Calculated properties

crystal  space group  theory  hole mass (in the ab plane) [m_e]  hole mass (along c) [m_e]
K2NaSbSe4  I-42m, tetragonal  r2SCAN+rVV10  1.6  1.4